Q: What does r2SCAN give for intermetallic Zr3Ga5 in Cmcm, orthorhombic?
A: The cell volume is 567.4 Å³, the number of formula units Z is 4 and the volume per atom is 17.73 Å³.

Task: estimate the r2SCAN result for scandium manganese boride (Sc3Mn7B2) in R-3m, rhombohedral.
Answer: volume of the unit cell (hexagonal axes, 36 atoms) 498.6 Å³ and volume per atom 13.85 Å³

Task: estimate the r2SCAN result for tungsten nitride (W2N3) in P6_3/mcm, hexagonal.
Answer: conventional cell volume 215.6 Å³ and number of formula units Z 4

Task: estimate the r2SCAN+rVV10 result for Cs3Y2NpS6 in C2/m.
Answer: cell volume 702.0 Å³ and number of formula units Z 2